First-principles data

Compound; Symmetry; System; Theory; Remark; Result; expt.
Lu2Ti2O7; C2/m; +1.5% uniaxial strain along [001]; HSE06+BSE; doubtful; "EB of the lowest-lying direct exciton 1.093 eV; energy of the first bright exciton 4.552 eV; refractive index at 589 nm including excitonic effects 2.080"; -
ordered Rb0.5K0.5MnCl3; Cmmm; -; PET-OMat-S (machine-learned potential); -; formation energy per atom -1.62 eV per atom; -
MoO3 (molybdenum trioxide); P21/c; -; DFT-HSE06; -; computed band gap 3.31 eV; MoO3 (Pnma): band gap = 2.9 eV (direct)
HfSi2 on Si (001); -; -; DFT-r2SCAN; -; interface energy 1.11 J/m2; -
Ag6In5Ga; Immm; -; DFT-r2SCAN; -; "real part of the dielectric function at 633 nm -20; imaginary part of the dielectric function at 633 nm 14"; -
Sc6Sn2B; Fm-3m; -; DFT-r2SCAN; metallic, and in good metals electrons carry most of the heat; "bulk/shear modulus ratio 1.58; compressional wave velocity 5.54 km s⁻¹; transverse elastic wave velocity vt 3.24 km s⁻¹; Debye-averaged speed of sound 3.60 km s⁻¹; Debye temp. 386 K; minimal lattice thermal conductivity (k_min) 0.87 W/mK"; -
Ra3Nb2VO9; P-3m1; -; r²SCAN+U; -; atomic volume 14.3 Å3/atom; -
AlAsO4; P21; on the lattice of AlPO4; MACE-MPA-0 (machine-learned potential); -; lowest zone-center optical phonon frequency (negative if imaginary) -26.50 cm^-1; -
La2ZnPdO6; P21/c; conduction electrons; HSE06 + spin-orbit coupling; -; "Seebeck coefficient at 600 K and a carrier concentration of 1e+18 cm⁻³ -692 μV/K; Seebeck coefficient at 600 K and a carrier concentration of 1e+19 cm⁻³ -494 μV/K; Seebeck coefficient at 600 K and a carrier concentration of 1e+20 cm⁻³ -298 μV/K; Seebeck coefficient at 600 K and a carrier concentration of 1e+21 cm⁻³ -122 μV/K"; -
zincblende zinc selenide; -; Se_Zn center; DFT-HSE06; -; "double donor level (2+/+) above Ev 0.27 eV; double donor level (2+/+) below Ec 2.15 eV; donor level (+/0) above Ev 0.64 eV; donor level (+/0) below Ec 1.77 eV; acceptor level (0/-) above Ev 1.89 eV; acceptor level (0/-) below Ec 0.52 eV"; -
LaCuHf2N4; Cmcm; interstitial H, in the growth that favours it most; r²SCAN with HSE06 band edges; -; "energy of formation for net charge +1 with the electron chemical potential at the VBM 0.33 eV; energy of formation for net charge 0 with the electron chemical potential at the VBM 1.33 eV; energy of formation for net charge -1 with the electron chemical potential at the VBM 2.95 eV"; -
SrPd2Bi2; P4/nmm; (101) surface, ending in Sr over PdBi; r²SCAN+rVV10; -; surface relaxation Δz of the outer Sr atoms (relative to the slab center, outward positive) -0.46 angstrom; -